{"compound": "ZrUO₄", "space_group": "P1̄", "method": "r2SCAN meta-GGA", "remark": "the magnetic order is undecided", "total magnetic moment [μB per formula unit]": 0.00}
{"compound": "NiPt₅", "space_group": "Amm2", "method": "HSE06 hybrid DFT", "remark": "another spin order may be lower", "net moment m per formula unit [μB]": 3.46}